Computed values

Bi$_3$Ag$_4$Ba$_2$Sb (space group P$\bar{4}$m2) by r2SCAN+rVV10 => mean interband ε2 from 800 to 2500 nm 14
Zn$_3$CuY$_3$ (space group C2/m) by r²SCAN => mean Bader basin volume (Y) 18.2 Å³, mean Bader basin volume (Cu) 20.0 Å³, mean Bader basin volume (Zn) 25.1 Å³
Cs2Pt3Po4 (space group Fmmm) by r2SCAN+rVV10 => electrons per atom (filled shells, Cs 5p) 6.0, band centre from the valence band top (filled shells, Cs 5p) -9.53 eV, electrons per atom (filled shells, Pt 5d) 9.1, band centre from the valence band top (filled shells, Pt 5d) -2.67 eV, electrons per atom (filled shells, Po 6p) 4.3, band centre from the valence band top (filled shells, Po 6p) -3.07 eV
RhBiS (space group P2$_1$3), (100) face, top layer BiS, then Rh, from the bulk band edges by r²SCAN => surface ionization energy 4.87 eV
Zr$_2$NiLaN$_4$ (space group Cmcm) by r²SCAN => states at the Fermi level per eV per atom of its element (La 5d) 0.078, states at the Fermi level per eV per atom of its element (La 4f) 0.050, states at the Fermi level per eV per atom of its element (Ni 3d) 0.97, states at the Fermi level per eV per atom of its element (Zr 4d) 0.077, states at the Fermi level per eV per atom of its element (N 2p) 0.16
2D heterostructure PdSe$_2$/WSe$_2$ by r2SCAN+rVV10 => binding energy 16.01 meV/Å², spacing 3.375 Å, interface dipole 0.067 eV
Bi$_2$SnIn$_2$Ba (space group Pmc2$_1$) by r2SCAN+rVV10 => field gradient Vzz (Ba) 4.12 ×10²¹ V/m², field gradient's asymmetry (Ba) 0.20, quadrupole coupling size (Ba) 23.5 MHz, highest NQR line (Ba) 11.8 MHz, field gradient Vzz (Sn) -10.1 ×10²¹ V/m², field gradient's asymmetry (Sn) 0.46
FeMnSi$_8$ (space group Cmmm) by LDA (remark: doubtful: it includes the strain energy of another functional's geometry) => formation energy -0.24 eV per atom
PtLiF$_6$ (space group P$\bar{3}$1c) by r²SCAN => site moments (Pt) 0.36 μB, site moments (F) 0.08 μB
Ti2TaNb3 (space group P-1) by PBEsol => volume 17.2 Å³ per atom
ZrHfSeS$_5$ (space group Pm) by HSE06 => calculated least direct gap 1.88 eV, calculated band gap with spin-orbit coupling 1.75 eV, calculated least direct gap with spin-orbit coupling 1.86 eV
ScBaNaBr$_6$ (space group P$\bar{3}$1c) by r2SCAN+rVV10 => electrons per atom (filled shells, Ba 5p) 6.0, band centre from the valence band top (filled shells, Ba 5p) -11.25 eV, electrons per atom (filled shells, Sc 3d) 1.5, electrons per atom (filled shells, Br 4p) 5.6, band centre from the valence band top (filled shells, Br 4p) -1.15 eV
Ag$_3$Au$_2$Pd$_4$ (space group C2/m) by r²SCAN => volume 16.2 Å³ per atom
Mn$_2$CuGeS$_4$ (space group I$\bar{4}$2m), for T = 300 K by r²SCAN => median free path (heat carriers) 21 nm, median speed (heat carriers) 2.0 km/s, median lifetime (heat carriers) 9.3 ps
V5Al2H2 (space group C2/m) by r²SCAN => net magnetic moment 0.00 μB per atom
Li$_4$OBr$_2$ (space group I4/mmm), (100) face, 5.8 Å thick layer by HSE06 => mean distance to the nearest neighbour 2.142 Å, distance between the film's outermost nuclei 4.037 Å, shortest distance between two atoms 1.853 Å